DFT results

crystal; symmetry; method; result
GaAlP2; Cm, #8; r²SCAN; "cell volume 488.9 Å³; number of formula units Z 6"
Cu2SnF6; P-31m, #162; PBE; "volume of the conventional unit cell (9 atoms) 121.1 Å³; volume per atom 13.46 Å³"
VW; Pm-3m, #221; r²SCAN; conventional cell volume (2 atoms) 28.82 Å³
LaAl2Si2; P-3m1, #164; r2SCAN+rVV10; cell volume (Z = 1) 108.1 Å³
α-Ti; P63/mmc; LDA; "unit-cell volume 32.26 Å³; number of atoms in the cell 2"
lacunar spinel Ti4GaS8; -; PET-OMat-S (machine-learned potential); "volume of the unit cell 1006 Å³; number of formula units Z 4; volume per atom 19.35 Å³"
AgCuSc2Te4; R3m, #160; HSE06; volume of the unit cell (hexagonal axes, Z = 3) 665.8 Å³
KNaSe; F-43m, #216; PBE; unit cell volume (12 atoms) 395.2 Å³
SrZrPt2Zn2; P-3m1, #164; HSE06; "unit-cell volume 125.7 Å³; number of formula units Z 1"
Ti6BSi2; P-62m, #189; r2SCAN+rVV10; "cell volume V (Z = 1) 130.5 Å³; volume per atom 14.50 Å³"
InAlSb2; R3m, #160; PET-MAD-S 1.6 (machine-learned potential); cell volume V (hexagonal axes, 12 atoms) 385.8 Å³
TiNb2Mo5; Cm; r²SCAN; conventional cell volume (Z = 2) 259.1 Å³
La3SnN; Imm2, #44; r²SCAN; unit cell volume (Z = 2) 288.2 Å³
calcium nitride chloride (Ca2NCl); P6_3/mmc, #194; PBEsol; cell volume V (Z = 2) 148.5 Å³
PdNiAuIn; Pmmm, #47; r²SCAN; cell volume (4 atoms) 62.45 Å³
Hf4NiPd7Sn4; P-43m, #215; PET-OMat-S (machine-learned potential); "cell volume V (16 atoms) 283.4 Å³; volume per atom 17.71 Å³"
In2AsSb; Pmn2_1, #31; PET-OMat-S (machine-learned potential); "volume of the unit cell 263.5 Å³; number of formula units Z 2"
Mg3ZnTe4; I-42m, #121; PBEsol; "unit-cell volume (16 atoms) 511.3 Å³; volume per atom 31.96 Å³"
ZrSnS3; Pnma, #62; r²SCAN; "unit cell volume 499.6 Å³; number of atoms in the cell 20; volume per atom 24.98 Å³"
LaPdInGa; Cmmm; MACE-MPA-0 (machine-learned potential); "volume of the conventional unit cell (Z = 4) 375.9 Å³; volume per atom 23.49 Å³"
YbCr2Si2; I4/mmm, #139; r²SCAN; cell volume (10 atoms) 156.2 Å³
Li3SbS4; Pmn21; r²SCAN; volume of the unit cell (16 atoms) 351.2 Å³
Y3SiN; Cmcm, #63; PET-OMat-S (machine-learned potential); "unit cell volume (Z = 4) 419.1 Å³; volume per atom 20.96 Å³"
Y4Ir3Au; P4/mmm, #123; MACE-MPA-0 (machine-learned potential); "volume of the unit cell 169.2 Å³; number of formula units Z 1"
Hf5AuBi2; Pnma, #62; r2SCAN+rVV10; unit cell volume (Z = 4) 704.0 Å³
1T-lithium titanium disulfide; P-3m1, #164; LDA; "unit cell volume 59.26 Å³; number of formula units Z 1"
LaAuZnAsP; P3m1, #156; PBE; "conventional cell volume 110.2 Å³; number of formula units Z 1"
Ba6P3Br2Cl; P-3m1; r2SCAN+rVV10; cell volume (12 atoms) 433.7 Å³
Hg2AsI; R3m; SevenNet-0 (machine-learned potential); unit cell volume (hexagonal axes, Z = 3) 434.1 Å³
Cs2SnCl4Br2; C2/m, #12; PBEsol; "volume of the conventional unit cell 586.4 Å³; number of formula units Z 2"
KLi2LaBi2; P-3m1, #164; r²SCAN; "unit cell volume 184.2 Å³; number of atoms in the cell 6"
Ti2VFe3; P4/mmm; r²SCAN; conventional cell volume (Z = 1) 79.68 Å³